First-principles data

Pd3AuB [Pm-3m], 197Au nuclear gamma resonance (NGR) spectrum by DFT (r2SCAN) -> gold quadrupole splitting Δ 0.00 mm/s
Heusler Au2ZrIn [Fm-3m], 197Au nuclear gamma resonance (NGR) spectrum by DFT (r2SCAN) -> gold quadrupole splitting Δ 0.00 mm/s